Computed values

r²SCAN+rVV10 predicts that Ag5Au2Te4 (C2/m) has a colour CIELAB (L*) of 67, a colour CIELAB (a*) of -1, a colour CIELAB (b*) of 0.00 and a colour CIELAB (C*) of 1.
DFT (r2SCAN) predicts that orthorhombic Zn5Pd6Hf (Cmmm) has a states at the Fermi level of 0.25 per eV per atom.
r²SCAN+rVV10 predicts that rhombohedral Zr7Cs2CI18 (R-3) has an electron mass (in the ab plane) of 4.3 m_e and an electron mass (along c) of 3.7 m_e.
DFT (r2SCAN) predicts that trigonal HfInNaF6 (P312) (biaxial ε_∥ = +1%, (10-10) plane) has a volume of 18.2 Å³/atom.
optB86b-vdW predicts that monoclinic In6SbAs5 (Cm) (remark: doubtful: it includes the strain energy of another functional's geometry) has a formation energy of -0.04 eV/atom.
G0W0@r²SCAN gives orthorhombic AlKSb4 (Pnma) (start: r²SCAN) a least direct gap by G0W0 from r2SCAN of 0.88 eV and an excess of the least direct gap over the band gap by G0W0 from r2SCAN of 0.00 eV.
r²SCAN+U predicts that beta-CrO2H (Pmn21) has a formation energy of -1.92 eV/atom. In the lab, Cr2O3(H2O) (phase not stated) shows a formation enthalpy of -360 kcal/mol (298 K).
DFT (r2SCAN) gives the (10-11) surface of EuCuAs (P63/mmc) (ending in half a plane of Eu over Cu) an outer atoms move out from slab middle (Eu) of -0.29 Å.
r²SCAN+rVV10 predicts that hexagonal WC(10-10)/tetragonal MgH2(100) (remark: this method failed a lab check: work of separation) has a work of separation of 2.29 J/m².
r²SCAN with spin–orbit coupling gives holes in the valence band of orthorhombic IrBiCa2O8 (Cmmm) (remark: The undoped crystal's own electrons and holes change the coefficient by 10 μV/K or more up to 10¹⁹ per cm³ at 600 K and up to 10²⁰ at 900 K, and the second set's often at heavier doping and lower temperature too. Those values hang on the gap, and on giving electrons and holes the same relaxation time. r2SCAN usually makes a gap too narrow. HSE06 gives these bands a gap of 1.25 eV) a highest power factor over relaxation time (300 K) of 16 ×10¹⁰ W/(m K² s), a highest power factor over relaxation time (600 K) of 26 ×10¹⁰ W/(m K² s) and a highest power factor over relaxation time (900 K) of 27 ×10¹⁰ W/(m K² s).
PBEsol+U gives UCd2P2O10 (C2/m) a hole mass (harmonic mean over directions) of 1.812 m_e, a shear modulus (Hill average) of 34.89 GPa, a Young's modulus (Hill average) of 90.15 GPa, a Poisson's ratio (Hill average) of 0.292 and a longitudinal speed of sound in a polycrystal of 4.743 km/s.
DFT (r2SCAN) gives orthorhombic Ga3Ru2La (Cmcm) an interband ε2 (0.5 eV) of 73, an interband ε2 (0.75 eV) of 60, an interband ε2 (1 eV) of 39, an interband ε2 (1.25 eV) of 27, an interband ε2 (1.5 eV) of 23 and an interband ε2 (2 eV) of 14.
DFT (r2SCAN) predicts that the (001) surface of MnFe2Co4Ge (I4/mmm) has a surface energy of 2.20 J/m2.
DFT (r2SCAN) predicts that CrNi12Ga3 (P4/mmm) has a shear modulus of 96.0 GPa, a Young's modulus of 249 GPa, a Poisson ratio of 0.30, a density of 9.09 g/cm³, a hydrostatic bulk modulus of 202 GPa and a universal anisotropy index of 0.87.
r²SCAN+rVV10 predicts that monoclinic Ag2YCl5 (C2/c) has a distance to the next valence band of 0.10 eV.
r²SCAN+rVV10 gives Fd-3m ZnGa2O4(100) on Fd-3m ZnRh2O4(100) a shortest distance across of 1.97 Å and an interface dipole of 0.453 eV.
hybrid DFT (HSE06) predicts that cubic InAuMg2 (Fm-3m) (remark: doubtful) has a mean Fermi velocity of 14.90 10⁵ m/s.
r²SCAN with HSE06 band edges gives N substituting for Se in hexagonal ZnSe (under the most favorable growth conditions for the defect) a formation energy with Fermi level at valence band top (charge +1) of 3.26 eV, a formation energy with Fermi level at valence band top (charge 0) of 2.79 eV and a formation energy with Fermi level at valence band top (charge -1) of 2.90 eV.
HSE06 with spin–orbit coupling predicts that holes in BaCaMgTe3 (Cmcm) has a Seebeck coefficient at 900 K (doping 1e+18 per cm³) of 638 μV/K, a Seebeck coefficient at 900 K (doping 1e+19 per cm³) of 441 μV/K, a Seebeck coefficient at 900 K (doping 1e+20 per cm³) of 254 μV/K and a Seebeck coefficient at 900 K (doping 1e+21 per cm³) of 96 μV/K.
r²SCAN with HSE06 band edges predicts that Sn substituting for In in monoclinic ordered In0.125Ga0.875N (Cm) (equilibrated with the crystal's decomposition phases) (remark: further charges may be stable) has a formation energy with Fermi level in mid gap of -0.29 eV.
DFT (r2SCAN) predicts that trigonal TcAgLiCl6 (P-31c) has a hole mass (in the ab plane) of 3.7 m_e and a hole mass (along c) of 1.6 m_e.
DFT (r2SCAN) gives orthorhombic CoTe2 a reflectance (450 nm) of 44 %, a reflectance (550 nm) of 44 %, a reflectance (633 nm) of 47 % and a reflectance (650 nm) of 46 %.
DFT (r2SCAN) gives monoclinic La6CN3F2 (C2/m) an interband ε2 (0.5 eV) of 27, an interband ε2 (0.75 eV) of 17, an interband ε2 (1 eV) of 7.5, an interband ε2 (1.25 eV) of 4.2, an interband ε2 (1.5 eV) of 3.9 and an interband ε2 (2 eV) of 3.0.
DFT-PBEsol predicts that trigonal B2NP (P3m1) has a shear modulus (Hill average) of 192.8 GPa, a Young's modulus (Hill average) of 449.4 GPa, an elastic constant C11 of 469.0 GPa, an elastic constant C12 of 92.85 GPa, an elastic constant C13 of 61.10 GPa and an elastic constant C33 of 665.0 GPa.